DFT results

| Formula | Space group | System | Method | Remark | Result |
|---|---|---|---|---|---|
| ordered CeMnSi₀.₂₅Ge₀.₇₅ | I4mm, no. 107 | at 20 GPa | HISS | - | mean density of states in a window of roughly ±0.4 eV centred on E_F 0.555 states/eV per atom |
| Cr3Si-type Mo₃Pt | - | As dopant on a Pt site, 1 out of 8 | LDA | - | mean density of states in a window of roughly ±0.4 eV centred on E_F 0.925 states/eV per atom |
| Y₈NSe₃S₃ | R-3m, no. 166 | neutral Y-site vacancy (5-fold site), supercell of 30 atoms | r²SCAN | - | mean density of states in a window of roughly ±0.4 eV centred on E_F 0.391 states/eV per atom |
| Sr₂Zn₅Ge₃ | Cmm2, no. 35 | Li dopant on a Zn site (next to 1 Ge and 4 Zn), 1 out of 15 | r2SCAN+SOC | - | mean density of states in a window of roughly ±0.4 eV centred on E_F 0.242 states/eV per atom |
| RhPtPd₄ | C2/m, no. 12 | - | HSE12 | - | mean density of states in a window of roughly ±0.4 eV centred on E_F 1.029 states/eV per atom |
| YPd₂Zn₄ | P4₂/mnm, no. 136 | - | r2SCAN+D3(BJ)-ATM | - | mean density of states in a window of roughly ±0.4 eV centred on E_F 0.344 states/eV per atom |
| AgCrTeF2 | P4/mmm | spins up-up-down | r²SCAN | - | mean density of states in a window of roughly ±0.4 eV centred on E_F 0.237 states/eV per atom; spin polarization around the Fermi energy 9.54 %; largest on-site spin moment 3.350 μ_B |
| Mg₃Sr₃As₄P₂ | P-62m, no. 189 | - | TASK | doubtful | mean density of states in a window of roughly ±0.4 eV centred on E_F 0.063 states/eV per atom |
| ordered HfV₂As₀.₅P₀.₅ | Amm2, no. 38 | SL with (m, n) = (1, 1) | r2SCAN-L | - | mean density of states in a window of roughly ±0.4 eV centred on E_F 0.583 states/eV per atom |
| Zr₃Rh₂AuAl₃ | P-62m, no. 189 | neutral N interstitial, supercell of 27 atoms | r²SCAN | doubtful: the average over energy may be far from the value at the Fermi level itself, and can even change the other way | mean density of states in a window of roughly ±0.4 eV centred on E_F 0.376 states/eV per atom |
| SnGe | R3m | - | r²SCAN | - | mean density of states in a window of roughly ±0.4 eV centred on E_F 0.069 states/eV per atom |
| Sc₄Si₃ | I-43d, no. 220 | - | r²SCAN | - | mean density of states in a window of roughly ±0.4 eV centred on E_F 0.457 states/eV per atom; maximum zone-centre vibrational frequency of the computational cell 339.0 cm⁻¹ |
| CoPtZnO4 | Imma | - | GGA-PBEsol | - | mean density of states in a window of roughly ±0.4 eV centred on E_F 0.547 states/eV per atom; largest on-site spin moment 2.487 μ_B |
| Ta₂Se | P4/nmm, no. 129 | Ge dopant on a Ta site (13-fold site), 1 out of 16 | rev-vdW-DF2 | - | mean density of states in a window of roughly ±0.4 eV centred on E_F 0.492 states/eV per atom |
| Zr₅InPb₃ | P6₃/mcm, no. 193 | Zn dopant on an In site, 1 out of 4 | r²SCAN | - | mean density of states in a window of roughly ±0.4 eV centred on E_F 0.640 states/eV per atom |
| ordered WTiGe₁.₅Si₂.₅ | P4mm, no. 99 | - | GGA-PBEsol | - | mean density of states in a window of roughly ±0.4 eV centred on E_F 0.345 states/eV per atom; Voigt–Reuss–Hill shear modulus 136.1 GPa; isotropic Young's modulus in the Voigt–Reuss–Hill (VRH) scheme 323.9 GPa; C11 389.9 GPa; C12 30.98 GPa; C13 93.00 GPa |
| Ge5Te7 | C2/m | on the lattice of Ge5Se7 | vdW-DF-cx | doubtful | mean density of states in a window of roughly ±0.4 eV centred on E_F 0.459 states/eV per atom |
| ordered Lu₄FeIn₀.₅Ga₂.₅ | I4/mmm, no. 139 | - | AM05 | - | mean density of states in a window of roughly ±0.4 eV centred on E_F 0.606 states/eV per atom |
| Mn₅Ga₂Si | I4/mmm, no. 139 | - | r²SCAN | - | mean density of states in a window of roughly ±0.4 eV centred on E_F 0.639 states/eV per atom; largest on-site spin moment 3.693 μ_B |
| Ag₂IrF₆ | P-31m, no. 162 | Co dopant on an Ag site, 1 out of 6 | GGA-PBEsol | - | mean density of states in a window of roughly ±0.4 eV centred on E_F 0.638 states/eV per atom; spin polarization around the Fermi energy -43.98 %; net spin magnetisation per cell 4.998 μ_B; largest on-site spin moment 2.631 μ_B |
| Pd4CoNi3Ge4 | I-42m | - | MS-PBEl | - | mean density of states in a window of roughly ±0.4 eV centred on E_F 0.280 states/eV per atom |
| ordered Sn₃.₅Si₂.₅C | R3m, no. 160 | - | HISS | - | mean density of states in a window of roughly ±0.4 eV centred on E_F 0.211 states/eV per atom |
| Ru₄Cu₃NiP₄ | P-43m, no. 215 | lattice parameters set to Ru₄NiPd₃P₄ values | GGA-PBEsol | doubtful | mean density of states in a window of roughly ±0.4 eV centred on E_F 0.442 states/eV per atom |
| CaCu4In8 | C2/m | neutral Cu vacancy, 26-atom cell | r2SCAN+SOC | - | mean density of states in a window of roughly ±0.4 eV centred on E_F 0.324 states/eV per atom |